DFT results

Calculations on O vacancy in Ca4Al6O13 [I-43m] (site 2a at 0 0 0, in the growth that favours it most) with r²SCAN with HSE06 band edges (remark: further charges may be stable) yield a formation energy with the Fermi level at midgap of -0.39 eV. With r²SCAN+rVV10 with HSE06 band edges, we obtain for antisite tin on the copper sublattice in tetragonal Cu2HgSnTe4 [I-42m] (in the growth that favours it most) (remark: further charges may be stable) a formation energy with the Fermi level at midgap of 1.34 eV. With r²SCAN with HSE06 band edges, we obtain for a strontium dopant on a silver site in triclinic Ag10Si3S11 [P-1] (site 2i at 0.39 0.97 0.3, in the growth that favours it most) (remark: further charges may be stable) a formation energy with the Fermi level at midgap of 1.10 eV. Calculations on a missing chlorine atom in tetragonal CuAlCl4 (cuprous aluminum tetrachloride) [P-42c] (in the growth that favours it most) with r²SCAN with HSE06 band edges yield a formation energy with the Fermi level at midgap of 2.40 eV.